a-Nd<sub>0.6</sub>Sc<sub>0.4</sub>O<sub>1.5</sub>/4H-SiC heterojunction by r²SCAN with hybrid band edges (remark: a learned potential made the glass; 4f levels left out) -> valence band offset (VBO, hole barrier) 2.093 eV
MnAlGe/6H-SiC(0001) Schottky junction by r²SCAN with HSE06 band edges (remark: this method failed its lab check) -> Schottky barrier Φ<sub>p</sub> 2.02 eV
CaY/a-HfO<sub>2</sub> by r²SCAN with HSE06 band edges (remark: a learned potential made the glass; doubtful) -> Schottky barrier Φ<sub>p</sub> 4.59 eV
crystalline NbRu/a-ZrO<sub>2</sub> by r²SCAN with HSE06 band edges (remark: a learned potential made the glass; doubtful) -> Schottky barrier Φ<sub>p</sub> 3.847 eV